Simulation summary

We ran r2SCAN+rVV10 on monoclinic C10H10FN2O2V in No. 15 and found that its electron DOS effective mass is 16 mₑ, its effective conduction band density of states (300 K) is 1.7e+21 cm^-3, its energy of the next conduction band above the lowest one is 0.00 eV, its effective mass of holes is 33 mₑ, its valence-band density-of-states effective mass is 17 mₑ and its NV (300 K) is 1.8e+21 cm^-3.
We ran r²SCAN on tetragonal Rh5Zn4Ge in No. 123 and found that its 400–700 nm absorption cross section per volume of a sphere in water in the small-particle limit is 18 μm²/μm³ and its 700–1350 nm absorption cross section per volume of a sphere in water in the small-particle limit is 6.9 μm²/μm³.
We ran r2SCAN+rVV10 on cubic cesium hexachlororuthenate(IV) in No. 225 (remark: without LO-TO splitting) and found that its ω_max(Γ) is 326 cm-1.
We ran r²SCAN on tetragonal Sn4CdTe5 in No. 87 and found that its softest optical mode frequency at q = 0 (negative if unstable) is -28.01 cm-1.
When rhombohedral Y8As3Se5 in No. 166 is calculated with r²SCAN, the Vzz(As) is -0.94 ×10²¹ V/m², the As-site field-gradient asymmetry parameter is 0.72, the magnitude of e²qQ/h at the As site is 7.05 MHz and the max. NQR freq. (As) is 3.82 MHz.
We ran r2SCAN+rVV10 shifted to the HSE06 gap on triclinic C8H16Ba2O14 in No. 2 and found that its direct absorption onset at α = 1 μm⁻¹ is 6.76 eV, its calculated onset–gap separation (E_onset − E_gap) is 0.43 eV, its direct absorption onset at α = 10 μm⁻¹ is 7.18 eV, its coefficient of direct absorption for 589 nm light is 0.00 per μm and its maximum theoretical PV efficiency for a 0.5-micrometer-thick absorber (direct absorption only) is 0.0 %.
We ran r²SCAN on hexagonal CaAu2Ga in No. 194 and found that its wavelength of the dip in reflectivity is 430 nm and its reflectance at the local minimum of the reflection spectrum is 39 %.
We ran r2SCAN+rVV10 shifted to the HSE06 gap on orthorhombic BaDy2Te4 in No. 62 and found that its zero-frequency electronic refractive index is 2.76, its high-frequency dielectric constant ε∞ is 7.63, its 589 nm refractive index is 3.20, its static electronic birefringence is 0.066, its birefringence value (Δn) at λ = 589 nm is 0.176 and its direct absorption onset at α = 1 μm⁻¹ is 2.10 eV.
When hexagonal Sc3SiC3 in No. 186 is calculated with r²SCAN, the average volume per atom is 13.5 Å³/atom.
When tetragonal YZr2Si2 in No. 127 is calculated with r²SCAN, the average Bader charge of Y is 1.28 e, the average Bader charge of Zr is 1.05 e and the average Bader charge of Si is -1.69 e.
When triclinic C14H18F2N6O6 in No. 2 is calculated with r2SCAN+rVV10, the Vzz(F) is 28.3 ×10²¹ V/m² and the F-site field-gradient asymmetry parameter is 0.07.
We ran r²SCAN on ScGaAl2N4 in Cmmm (+2% biaxial strain in the (100) plane) and found that its longest Al–X distance (X = first-shell neighbor) is 2.149 Å and its strain perpendicular to the (100) plane is -0.801 %.
We ran r²SCAN on tetragonal ScNiC in No. 131 and found that its Fermi-level DOS projected onto Sc 3d orbitals (per eV per Sc atom) is 0.32, its Fermi-level DOS projected onto Ni 3d orbitals (per eV per Ni atom) is 0.56 and its Fermi-level DOS projected onto C 2p orbitals (per eV per C atom) is 0.28.
When hexagonal PmAlO3 in No. 194 is calculated with r²SCAN (remark: 4f moments left out), the net magnetization is 0.00 μB/atom.
We ran HSE06 + spin-orbit coupling on HgCdTe2 in P-4m2 and found that its intrinsic electrical conductivity divided by the relaxation time at 300 K is 0.00019 ×10¹⁸ per Ω m s, its intrinsic electrical conductivity divided by the relaxation time at 600 K is 0.038 ×10¹⁸ per Ω m s and its intrinsic electrical conductivity divided by the relaxation time at 900 K is 0.27 ×10¹⁸ per Ω m s.
We ran r2SCAN+U on tetragonal vanadium(II) fluoride in No. 136 and found that its net magnetization is 0.00 μB/atom.